SrHg (Pm-3m, no. 221)
functional: r²SCAN
average interband ε₂ between 800 and 2500 nm: 27

UAl₃C₃ (P6₃/mmc, no. 194)
functional: r²SCAN
average interband ε₂ between 800 and 2500 nm: 6.6

Ca₂AgGeSi₂ (Fmmm, no. 69)
functional: r²SCAN
average interband ε₂ between 800 and 2500 nm: 13

Ac₂C₂I (C2/c, no. 15)
functional: r2SCAN+rVV10
average interband ε₂ between 800 and 2500 nm: 7.2